{"formula": "Zr₆RuGa₂", "sg": "P6̄2m, no. 189", "xc": "r2SCAN meta-GGA", "cell volume V [Å³]": 182.5, "number of atoms in the cell": 9}
{"formula": "AuSbZr₂O₆", "sg": "P4/mmm, no. 123", "xc": "GGA-PBEsol", "cell volume V (Z = 1) [Å³]": 134.2, "volume per atom [Å³]": 13.42}